First-principles data

compound, symmetry, system, theory, remark, result
TiGeO4, "I-4m2, no. 119", hole carriers, r2SCAN + spin-orbit coupling, -, "Seebeck coefficient (1e+18 cm⁻³ doping, 900 K) 870 μV/K; Seebeck coefficient (1e+19 cm⁻³ doping, 900 K) 672 μV/K; Seebeck coefficient (1e+20 cm⁻³ doping, 900 K) 474 μV/K; Seebeck coefficient (1e+21 cm⁻³ doping, 900 K) 284 μV/K"
W2Se3S, "P-6m2, no. 187", hole carriers, r2SCAN + spin-orbit coupling, "The undoped crystal's own electrons and holes change the coefficient by 10 μV/K or more up to 10¹⁸ per cm³ at 600 K and up to 10¹⁹ at 900 K, and the second set's often at heavier doping and lower temperature too. Those values, of which some even have their sign reversed, hang on the gap, and on giving electrons and holes the same relaxation time. r2SCAN usually makes a gap too narrow. HSE06 gives these bands a gap of 0.77 eV", "Seebeck coefficient (1e+19 cm⁻³ doping, 900 K) 306 μV/K; Seebeck coefficient (1e+20 cm⁻³ doping, 900 K) 268 μV/K; Seebeck coefficient (1e+21 cm⁻³ doping, 900 K) 97 μV/K"
NaAlSi2O6 jadeite, -, hole carriers, HSE06 + spin-orbit coupling, -, "Seebeck coefficient (1e+18 cm⁻³ doping, 900 K) 884 μV/K; Seebeck coefficient (1e+19 cm⁻³ doping, 900 K) 686 μV/K; Seebeck coefficient (1e+20 cm⁻³ doping, 900 K) 488 μV/K; Seebeck coefficient (1e+21 cm⁻³ doping, 900 K) 292 μV/K"
Ba5As2O2, "Ima2, no. 46", hole carriers, r2SCAN + spin-orbit coupling, -, "Seebeck coefficient (1e+18 cm⁻³ doping, 900 K) 716 μV/K; Seebeck coefficient (1e+19 cm⁻³ doping, 900 K) 522 μV/K; Seebeck coefficient (1e+20 cm⁻³ doping, 900 K) 324 μV/K; Seebeck coefficient (1e+21 cm⁻³ doping, 900 K) 132 μV/K"
Y2SiO4(CO3), "P-1, no. 2", electron transport, r2SCAN + spin-orbit coupling, -, "Seebeck coefficient (1e+18 cm⁻³ doping, 900 K) -817 μV/K; Seebeck coefficient (1e+19 cm⁻³ doping, 900 K) -619 μV/K; Seebeck coefficient (1e+20 cm⁻³ doping, 900 K) -420 μV/K; Seebeck coefficient (1e+21 cm⁻³ doping, 900 K) -220 μV/K"
Ba3V2O8, "R-3m, no. 166", electron transport, r2SCAN + spin-orbit coupling, -, "Seebeck coefficient (1e+18 cm⁻³ doping, 900 K) -804 μV/K; Seebeck coefficient (1e+19 cm⁻³ doping, 900 K) -606 μV/K; Seebeck coefficient (1e+20 cm⁻³ doping, 900 K) -407 μV/K; Seebeck coefficient (1e+21 cm⁻³ doping, 900 K) -210 μV/K"
BaPtTeO6, P312, electrons, HSE06 + spin-orbit coupling, -, "Seebeck coefficient (1e+18 cm⁻³ doping, 900 K) -759 μV/K; Seebeck coefficient (1e+19 cm⁻³ doping, 900 K) -561 μV/K; Seebeck coefficient (1e+20 cm⁻³ doping, 900 K) -365 μV/K; Seebeck coefficient (1e+21 cm⁻³ doping, 900 K) -181 μV/K"
BiSb3Te6, R-3m, holes, HSE06 + spin-orbit coupling, -, "Seebeck coefficient (1e+18 cm⁻³ doping, 900 K) 43 μV/K; Seebeck coefficient (1e+19 cm⁻³ doping, 900 K) 84 μV/K; Seebeck coefficient (1e+20 cm⁻³ doping, 900 K) 193 μV/K; Seebeck coefficient (1e+21 cm⁻³ doping, 900 K) 73 μV/K"